- AlSb (aluminum antimonide): PBEsol+D3(BJ) enthalpy of formation -0.04 eV per atom; vs experimental value: formation enthalpy -50.2 kJ/mol (zincblende, 300 K)
- Mg$_{2}$OsH$_{6}$ (magnesium osmium hydride) [P$\bar{3}$m1, no. 164]: r2SCAN enthalpy of formation -0.28 eV per atom
- NbIn intermetallic [I4$_{1}$/amd, no. 141]: PBEsol enthalpy of formation 0.07 eV per atom
- RbHTeO$_{3}$ [P1, no. 1]: PBE0 enthalpy of formation -1.24 eV per atom